| Crystal | Symmetry | Method | Remark | Result |
|---|---|---|---|---|
| RbSnF5 | C2/c | r²SCAN | - | unit-cell volume (Z = 4) 588.0 Å³ |
| lead palladium telluride PbPdTe | #198 | r²SCAN | - | unit cell volume 300.7 Å³; number of formula units Z 4 |
| LiBaCl3 | Pm-3m | PBE+D4 | - | unit-cell volume (5 atoms) 114.3 Å³ |
| barium aluminum niobium oxide Ba2AlNbO6 | #225 | GGA-PBE | - | conventional cell volume (Z = 4) 520.8 Å³; volume per atom 13.02 Å³ |
| strontium yttrium oxide Sr2Y2O5 | #58 | r²SCAN | - | unit cell volume (Z = 4) 548.3 Å³; volume per atom 15.23 Å³ |
| indium silver oxide InAg7O4 | #12 | PET-MAD-S 1.6 (machine-learned potential) | doubtful: it relaxed to a cell whose proportions differ from the given one's by over 8% | cell volume 435.9 Å³; number of formula units Z 2; volume per atom 18.16 Å³ |
| PbZn4SSe4 | #119 | r2SCAN+rVV10 | - | cell volume 487.4 Å³; number of atoms in the cell 20 |
| GaAl4BP6 | P3m1 | GGA-PBEsol | - | unit cell volume (Z = 1) 227.2 Å³ |